DFT results

At the DFT-r2SCAN level, TiNi2Al5 in I4/mmm shows an elastic constant (C11) of 256 GPa, an elastic constant (C12) of 58.7 GPa, an elastic constant (C13) of 91.3 GPa, an elastic constant (C33) of 229 GPa, an elastic constant (C44) of 110 GPa and an elastic constant (C66) of 94.7 GPa. At the DFT-r2SCAN level, Ag7MgF12 in R-3 shows an elastic constant (C11) of 36.3 GPa, an elastic constant (C12) of 17.0 GPa, an elastic constant (C13) of 15.4 GPa, an elastic constant (C33) of 33.1 GPa, an elastic constant (C44) of 6.9 GPa and an elastic constant (C14) of 1.2 GPa. At the DFT-r2SCAN level, ZrTa2P in Cmcm shows an elastic constant (C44) of 115 GPa, an elastic constant (C55) of 132 GPa and an elastic constant (C66) of 103 GPa. According to r2SCAN+rVV10, C9H8MgN2O6 in Cc has an elastic constant (C11) of 49.2 GPa, an elastic constant (C12) of 34.9 GPa, an elastic constant (C13) of 19.2 GPa, an elastic constant (C22) of 75.5 GPa, an elastic constant (C23) of 4.9 GPa and an elastic constant (C33) of 24.6 GPa. According to DFT-r2SCAN, Rb2HgF5 in C2/c has an elastic constant (C44) of 15.6 GPa, an elastic constant (C55) of 7.1 GPa, an elastic constant (C66) of 6.5 GPa, an elastic constant (C15) of 3.3 GPa, an elastic constant (C25) of -4.3 GPa and an elastic constant (C35) of -4.7 GPa. According to r2SCAN+rVV10, PtPS4 in P-1 has an elastic constant (C11) of 30.7 GPa, an elastic constant (C12) of 16.1 GPa, an elastic constant (C13) of 14.7 GPa, an elastic constant (C22) of 22.8 GPa, an elastic constant (C23) of 14.0 GPa and an elastic constant (C33) of 23.5 GPa. At the DFT-r2SCAN level, Hf2Ti3Rh in R-3m shows an elastic constant (C11) of 210 GPa, an elastic constant (C12) of 91.8 GPa, an elastic constant (C13) of 100 GPa, an elastic constant (C33) of 231 GPa, an elastic constant (C44) of 44.2 GPa and an elastic constant (C14) of 9.4 GPa. At the DFT-r2SCAN level, HfZr2Fe2Pd2As4 in Pm shows an elastic constant (C46) of 0.3 GPa. According to DFT-r2SCAN, K2Na2Nd4Nb2O13 in C2/c has an elastic constant (C46) of 2.6 GPa. According to DFT-r2SCAN, ScZr5P6 in C2/m has an elastic constant (C11) of 237 GPa, an elastic constant (C12) of 69.8 GPa, an elastic constant (C13) of 98.3 GPa, an elastic constant (C22) of 238 GPa, an elastic constant (C23) of 98.1 GPa and an elastic constant (C33) of 209 GPa. At the DFT-r2SCAN level, trinickel disulphide (Ni3S2) in Cmcm shows an elastic constant (C44) of 55.0 GPa, an elastic constant (C55) of 55.7 GPa and an elastic constant (C66) of 30.6 GPa. At the DFT-r2SCAN level, MnFe5Al6 in Cmmm shows an elastic constant (C11) of 172 GPa, an elastic constant (C12) of 140 GPa, an elastic constant (C13) of 96.9 GPa, an elastic constant (C22) of 179 GPa, an elastic constant (C23) of 94.3 GPa and an elastic constant (C33) of 187 GPa. At the DFT-r2SCAN level, B2 YbZn in Pm-3m shows an elastic constant (C11) of 76.1 GPa, an elastic constant (C12) of 35.6 GPa and an elastic constant (C44) of 44.8 GPa. According to r2SCAN+U, MgNb4VO12 in P1 has an elastic constant (C44) of 61.8 GPa, an elastic constant (C55) of 66.7 GPa, an elastic constant (C66) of 32.9 GPa, an elastic constant (C14) of 9.4 GPa, an elastic constant (C15) of 1.3 GPa and an elastic constant (C16) of -1.1 GPa. At the DFT-r2SCAN level, Nb10Si6B in P-31m shows an elastic constant (C11) of 411 GPa, an elastic constant (C12) of 126 GPa, an elastic constant (C13) of 105 GPa, an elastic constant (C33) of 386 GPa, an elastic constant (C44) of 115 GPa and an elastic constant (C15) of 14.6 GPa. At the DFT-r2SCAN level, CoPt4 in I4/mmm shows an elastic constant (C11) of 461 GPa, an elastic constant (C12) of 128 GPa, an elastic constant (C13) of 195 GPa, an elastic constant (C33) of 332 GPa, an elastic constant (C44) of 80.2 GPa and an elastic constant (C66) of 44.1 GPa. According to r2SCAN+rVV10, LaCoIn2Bi in P4/mmm has an elastic constant (C11) of 139 GPa, an elastic constant (C12) of 42.6 GPa, an elastic constant (C13) of 39.1 GPa, an elastic constant (C33) of 113 GPa, an elastic constant (C44) of 23.1 GPa and an elastic constant (C66) of 11.2 GPa. According to r2SCAN+rVV10, PdSe6Cl2 in P21/c has an elastic constant (C46) of -1.5 GPa. According to r2SCAN+rVV10, Sr3ZnGa in Cmcm has an elastic constant (C44) of 14.0 GPa, an elastic constant (C55) of 17.1 GPa and an elastic constant (C66) of 16.3 GPa. According to DFT-r2SCAN, LaMg4Zn2 in Cmmm has an elastic constant (C44) of 40.7 GPa, an elastic constant (C55) of 35.3 GPa and an elastic constant (C66) of 38.9 GPa. According to DFT-r2SCAN, NbVAl in Imma has an elastic constant (C44) of 132 GPa, an elastic constant (C55) of 93.2 GPa and an elastic constant (C66) of 99.2 GPa. At the r2SCAN+U and HSE06 level, Zn2CoO4 in P4_122 shows an elastic constant (C11) of 298 GPa, an elastic constant (C12) of 115 GPa, an elastic constant (C13) of 152 GPa, an elastic constant (C33) of 239 GPa, an elastic constant (C44) of 83.7 GPa and an elastic constant (C66) of 52.4 GPa. According to DFT-r2SCAN, Hf3Ag4 in I4/mmm has an elastic constant (C11) of 168 GPa, an elastic constant (C12) of 121 GPa, an elastic constant (C13) of 103 GPa, an elastic constant (C33) of 179 GPa, an elastic constant (C44) of 72.6 GPa and an elastic constant (C66) of 103 GPa. At the DFT-r2SCAN level, Sc2PdAl8 in P4/mmm shows an elastic constant (C11) of 206 GPa, an elastic constant (C12) of 29.6 GPa, an elastic constant (C13) of 58.9 GPa, an elastic constant (C33) of 189 GPa, an elastic constant (C44) of 73.8 GPa and an elastic constant (C66) of 56.5 GPa.